## ErAsTe in #62
r²SCAN results
conventional cell volume (Z = 4): 296.8 Å³

## Au3CuAg2 in #12
r²SCAN results
conventional cell volume: 197.7 Å³
number of formula units Z: 2

## D022 VPt3 in #139
r²SCAN results
conventional cell volume (Z = 2): 118.8 Å³
volume per atom: 14.85 Å³

## V2CoPt3 in #65
r²SCAN results
conventional cell volume (12 atoms): 168.1 Å³

## LaSn in #63
r²SCAN results
conventional cell volume (8 atoms): 258.3 Å³

## NH4H2PO2 in #67
r2SCAN+D4 results
conventional cell volume: 326.8 Å³
number of atoms in the cell: 40

## B5O3N3 in #59
r²SCAN results
conventional cell volume: 210.1 Å³
number of formula units Z: 2

## AuAl4 in #68
PET-OMat-S (machine-learned potential) results
conventional cell volume: 367.0 Å³
number of formula units Z: 4